Simulation summary

We ran r2SCAN meta-GGA on chalcopyrite MgSiN2 and found that its largest linear electro-optic coefficient is 0.96 pm/V, its largest EO figure of merit n³r is 7.90 pm/V and its maximum electro-optic figure of merit n³r/ε (ε along the field) is 0.79 pm/V.
When Fe2P-type BaI2 is calculated with r2SCAN and r2SCAN+rVV10, the largest linear electro-optic coefficient is 0.82 pm/V, the largest EO figure of merit n³r is 7.03 pm/V and the maximum electro-optic figure of merit n³r/ε (ε along the field) is 0.69 pm/V.
We ran r2SCAN meta-GGA on GaCdON (space group Pca2_1) and found that its largest linear electro-optic coefficient is 3.73 pm/V, its largest EO figure of merit n³r is 50.8 pm/V and its maximum electro-optic figure of merit n³r/ε (ε along the field) is 3.97 pm/V.
We ran r2SCAN and r2SCAN+rVV10 on GeTe2 (space group I-42d) and found that its largest linear electro-optic coefficient is 16.3 pm/V, its largest EO figure of merit n³r is 594 pm/V and its maximum electro-optic figure of merit n³r/ε (ε along the field) is 39.1 pm/V.
When Ga2Te3 (space group Cc) is calculated with r2SCAN and r2SCAN+rVV10, the largest linear electro-optic coefficient is 14.1 pm/V, the largest EO figure of merit n³r is 480 pm/V and the maximum electro-optic figure of merit n³r/ε (ε along the field) is 32.0 pm/V.
When anti-Ruddlesden-Popper Sr4Sb2O (space group I4/mmm) is calculated with r2SCAN+rVV10, the largest linear electro-optic coefficient is 0.00 pm/V, the largest EO figure of merit n³r is 0.00 pm/V and the maximum electro-optic figure of merit n³r/ε (ε along the field) is 0.00 pm/V.
We ran r2SCAN meta-GGA on ScAsO3 (space group R3m) and found that its largest linear electro-optic coefficient is 6.08 pm/V, its largest EO figure of merit n³r is 40.8 pm/V and its maximum electro-optic figure of merit n³r/ε (ε along the field) is 5.50 pm/V.